Calculated properties

An In substitutional on Si in Sc5Si3 (#193) (1/12 substitution) was studied in r²SCAN, where its substitution energy equals 1.2 eV. Pb substituting for Sb in AgSbTe2 (I41/amd) (1 in 8) was studied in PET-OMat-S (machine-learned potential) (remark: doubtful), where its substitution energy equals -0.5 eV. P substituting for O (next to 1 Zn) in Sr2ZnO3 (Immm) (1 in 15) was studied in BLYP+D3 (remark: doubtful: it includes the strain energy of another functional's geometry), where its substitution energy equals 5.5 eV. A Zn substitutional on Ca in calcium orthostannate (Ca2SnO4) (#55) (1/8 substitution) was studied in HSE (remark: doubtful: it includes the strain energy of another functional's geometry), where its substitution energy equals 3.9 eV.